According to r2SCAN, VGeO$_{4}$(110) (I4$_{1}$md, tetragonal) (slab thickness = 8.9 Å) has a magnetic moment of 0.17 μB per atom.

According to r2SCAN+rVV10, KMnP (P4/nmm, tetragonal) has a magnetic moment of 0.00 μB per atom.

At the r2SCAN+rVV10 level, Cu$_{2}$HgO$_{4}$ (P$\bar{1}$, triclinic) shows a magnetic moment of 0.00 μB per atom.

According to r2SCAN, Co$_{5}$RhGa$_{6}$ (Cmmm, orthorhombic) has a magnetic moment of 0.02 μB per atom.